Calculated properties

tetragonal CuRu3Ta8 (P4/mmm) by PBEsol => atomic volume 16.1 A^3/atom
TiTe2/1L-SnO junction by r²SCAN+rVV10 with HSE06 band edges (remark: this method failed a lab check: a barrier's change between two contacts, against spectra) => electron barrier height 2.613 eV, hole barrier height 1.375 eV
rhombohedral Ga7P5Sb2 (R3m) by r²SCAN (remark: without LO-TO splitting) => top zone-centre optical mode 380 cm⁻¹
orthorhombic BaSiN2 (Cmce), at T = 300 K by r²SCAN => median speed of heat-carrying phonons along the highest-κ direction 2.5 km s⁻¹, median lifetime of heat-carrying phonons along the direction of highest thermal conductivity 8.8 ps